Calculated properties

Formula	Symmetry	System	Theory	Remark	Result
tetragonal MgF₂ (110)/tetragonal KrF₂ (101) interface	-	-	r2SCAN+rVV10	-	work of separation 0.405 J m-2; minimum atom–atom distance between film and substrate 2.06 angstrom; potential step due to the interface dipole 1.50 eV
orthorhombic Cr₂MoO₈	Cmm2, no. 35	-	r2SCAN+U+rVV10	-	C11 259 GPa; C12 103 GPa; C13 43.3 GPa; C22 284 GPa; C23 51.2 GPa; C33 37.9 GPa
rhombohedral Sr₃Lu₄O₉	R32, no. 155	electron carriers	r2SCAN+SOC	-	Seebeck coefficient S at T = 900 K and doping concentration 1e+18 cm⁻³ -544 uV/K; Seebeck coefficient S at T = 900 K and doping concentration 1e+19 cm⁻³ -347 uV/K; Seebeck coefficient S at T = 900 K and doping concentration 1e+20 cm⁻³ -163 uV/K; Seebeck coefficient S at T = 900 K and doping concentration 1e+21 cm⁻³ -23 uV/K
Rb2KInSb2	Ibam	-	r2SCAN+rVV10	-	absolute value of eQV_zz/h at the potassium nucleus 2.93 MHz; K NQR frequency ν_NQR (highest line) 1.66 MHz; electric field gradient Vzz at In 0.81 ×10²¹ V/m²; η of the EFG at In 0.50; absolute value of eQV_zz/h at the indium nucleus 15.2 MHz; In NQR frequency ν_NQR (highest line) 2.48 MHz
monoclinic RhF₄	P2₁/c, no. 14	-	r2SCAN+rVV10	-	C11 51.5 GPa; C12 19.7 GPa; C13 32.6 GPa; C22 73.1 GPa; C23 42.9 GPa; C33 91.8 GPa
hexagonal ScHf₂Zr₃	P6̄2m, no. 189	-	r2SCAN	-	plasma energy ħω_p 3.14 eV; rms Fermi velocity ⟨v_F²⟩^(1/2) 3.53 ×10⁵ m/s; resistivity–mean free path product (ρλ) 20.7 ×10⁻¹⁶ Ω m²; lowest free-carrier plasma energy 2.55 eV; maximum Drude plasma frequency 3.39 eV; product of bulk resistivity and mean free path (ρ0λ) along the optimal axis 18.8 ×10⁻¹⁶ Ω m²
RuPS	P21/c	F on S's site, in the growth that favours it most	r2SCAN with HSE06 band edges	-	defect formation energy with EF halfway between the VBM and CBM 2.17 eV
monoclinic La₆As₃P₂Se	C2/m, no. 12	-	r2SCAN+rVV10	-	Bader volume averaged over La sites 22.8 Å³; Bader volume averaged over As sites 35.1 Å³; Bader volume averaged over P sites 33.6 Å³; Bader volume averaged over Se sites 33.6 Å³
tetragonal Rh₂ZnGe	P4/mmm, no. 123	(110) surface, 8.5 Å slab	LDA	doubtful	mean density of states in a window of roughly ±0.2 eV centred on EF 0.444 states/eV per atom
tetragonal Y₂Nb₂O₇	I4₁md, no. 109	-	r2SCAN	-	V/N 12 Å3/atom
GaN	-	P_{N}–Gaᵢ complex	HSE06	-	metastable E(3+/2+) - E_VBM 2.09 eV; metastable E_CBM - E(3+/2+) 1.10 eV; metastable E(2+/+) - E_VBM 1.86 eV; metastable E_CBM - E(2+/+) 1.34 eV
wolframite InTaO4	P2/c	gap: G0W0	the Bethe-Salpeter equation (on r2SCAN's bands)	-	BSE-calculated electron–hole binding energy of the lowest-lying spin-singlet exciton 0.732 eV; energy offset ΔE of the lowest optically bright exciton from the lowest singlet state 99 meV; energy of the first non-dark singlet exciton relative to the lowest singlet 99 meV; total oscillator strength f_tot of the first bright exciton 0.20 per nm³; polarization-maximized oscillator strength of the lowest bright excitonic transition 0.6 per nm³; ΔEST 125.5 meV